First-principles data

Ag2GeTeO6 (#163) by DFT-r2SCAN → heat capacity Cv at 50 K 49 J/(mol K), heat capacity Cv at 100 K 91 J/(mol K), heat capacity Cv at 200 K 153 J/(mol K), heat capacity Cv at 298 K 191 J/(mol K), heat capacity Cv at 600 K 231 J/(mol K), heat capacity Cv at 1000 K 242 J/(mol K)